Within HISS, RaAgSF [P4/nmm] is found to have a bulk modulus K of 54 GPa.
Within r²SCAN, Mg2Pt3Al [P-3m1] is found to have a hyperbolic spectral bandwidth Δ(ħω) of 0.00 eV and a mean interband ε″ (800–2500 nm) of 13.
NdIrSi3 [I4mm] was studied in r²SCAN, where its ρλ product along the least favorable axis equals 20.7 ×10⁻¹⁶ Ω m².
A sheet of FePd2O6 was studied in r²SCAN+rVV10, where its work function Φ equals 7.22 eV.
Within r²SCAN+rVV10, C11H9ClN2 [P-1] is found to have an average Bader volume of C of 10.1 Å^3, an average Bader volume of H of 6.1 Å^3, an average Bader volume of N of 14.6 Å^3 and an average Bader volume of Cl of 29.6 Å^3.
Within r²SCAN+rVV10, LiAg2AsBr6 [R3] is found to have an As–Br nearest-neighbor distance of 2.63 Å, a Li–Br nearest-neighbor distance of 2.65 Å and an Ag–Br nearest-neighbor distance of 2.80 Å.
Within r²SCAN+U, FeS2O6 [P-1] is found to have an elastic stiffness constant C44 of 15.8 GPa, an elastic stiffness constant C55 of 13.6 GPa, an elastic stiffness constant C66 of 13.3 GPa, an elastic stiffness constant C14 of 0.4 GPa, an elastic stiffness constant C15 of 6.9 GPa and an elastic stiffness constant C16 of 1.9 GPa.
Within HSE06, a defect pair of a La substitutional on Zr and a N substitutional on O in HfZrO4 [Pc] (ordered arrangement of the alloy atoms) (remark: La_Zr–N_O(+4) has rearranged away from the named sites; La_Zr–N_O(+4) may not be converged) is found to have a μ_spin(q = +4) of 0 μ_B.
Within r²SCAN, CuAl2O4 spinel is found to have a Drude plasma energy ħΩ_p of 0.36 eV, a root mean square (RMS) electron velocity on the Fermi surface of 1.00 ×10⁵ m/s and a ρ·λ of 402 ×10⁻¹⁶ Ω m².
A Ca substitutional on La in La3MgAlS7 [P6_3] was studied in r²SCAN with HSE06 band edges, where its number of unpaired spins in charge state +1 equals 0.00, its number of unpaired spins in charge state 0 equals 1 and its number of unpaired spins in charge state -1 equals 0.00.
La2ZrIrP2O2 [P-4m2] was studied in r²SCAN, where its Drude plasma energy ħΩ_p equals 2.61 eV, its root mean square (RMS) electron velocity on the Fermi surface equals 5.22 ×10⁵ m/s, its ρ·λ equals 38.6 ×10⁻¹⁶ Ω m², its lowest Drude plasma frequency equals 0.37 eV, its highest plasma frequency ωp in any direction equals 3.18 eV and its ρλ product along the best axis equals 26.0 ×10⁻¹⁶ Ω m².
Nd4Mg7Ge6 [C2/m] was studied in r²SCAN, where its ρλ product along the least favorable axis equals 56.4 ×10⁻¹⁶ Ω m².
Within r²SCAN+rVV10 and r²SCAN, CH3LaO7S [P4_3] is found to have an elastic stiffness constant C11 of 79.2 GPa, an elastic stiffness constant C12 of 22.7 GPa, an elastic stiffness constant C13 of 30.8 GPa, an elastic stiffness constant C33 of 96.6 GPa, an elastic stiffness constant C44 of 23.9 GPa and an elastic stiffness constant C66 of 7.2 GPa.
Ag2InAlSe4 [I-4] was studied in HSE06 + spin-orbit coupling, where its σa/τ (undoped, 900 K) equals 0.00037 ×10¹⁸ per Ω m s and its intrinsic c-axis conductivity per unit relaxation time (σc/τ) at T = 900 K equals 0.00037 ×10¹⁸ per Ω m s.
The (210) surface of CoAs [Pnma] (slab: large) was studied in r²SCAN, where its r²SCAN ΔE_ads(H) equals -0.20 eV, its r²SCAN ΔE_ads(S) equals -0.57 eV and its r²SCAN adsorption energy difference ΔE_H* − ΔE_S* equals 0.36 eV.
Within r²SCAN+rVV10, Sc2Te3 [Fddd] (+3.6% shear strain between [100] and [001]) is found to have a computed direct gap Eg,dir of 0.309 eV.
bcc Mo(111) on top of wurtz-stannite Cu2HgSiSe4(010) was studied in r²SCAN+rVV10 (remark: this method failed a lab check: work of separation), where its ideal work of separation equals 2.50 J/m^2.
Within r²SCAN, Be2Hg3Se2Te3 [R3m] is found to have an average volume per atom of 27.9 Å3/atom.
Within r²SCAN, a (11-1) slab of α-Zn2V2O7 is found to have a valence band maximum below the vacuum level of 7.59 eV.
VIrAl2 [Fm-3m] was studied in r²SCAN, where its unscreened free-carrier plasma energy ħω_p equals 5.18 eV, its first (lowest) plasmon energy equals 21.35 eV, its total solar absorptance of an opaque surface equals 52 %, its daylight transmittance of a 10 nm film equals 47 % and its mean interband ε″ (800–2500 nm) equals 12.
YCr2As3 [Cmcm] was studied in r²SCAN+rVV10, where its average volume per atom equals 18.5 Å3/atom.
Tl2Hf(BO3)2 [R-3m] was studied in r²SCAN+rVV10 shifted to the HSE06 gap, where its static index of refraction (electronic only) equals 2.05, its clamped-ion dielectric permittivity ε(∞) equals 4.22, its refractive index n (λ = 589 nm) equals 2.11, its double refraction at long wavelengths equals 0.110, its Δn at 589 nm equals 0.122 and its Vd equals 25.
NiPtP4 [P2_1/c] was studied in r²SCAN+rVV10, where its elastic shear modulus equals 128 GPa and its modulus of elasticity equals 308 GPa.
Within r²SCAN, Cu3TcBr2F6 [C2/m] is found to have an average volume per atom of 17.9 Å3/atom.